{"formula": "Ca6Ge2O", "sg": "Fm-3m", "xc": "DFT-HSE06", "theoretical least direct gap [eV]": 0.83, "theoretical band gap with spin-orbit coupling [eV]": 0.78}
{"formula": "tetragonal Sr2TiO4(001) covered by orthorhombic CaZrO3(010)", "xc": "r²SCAN+rVV10", "work of separation [J/m²]": 2.59, "shortest distance across [Å]": 2.17, "interface dipole [eV]": 2.46}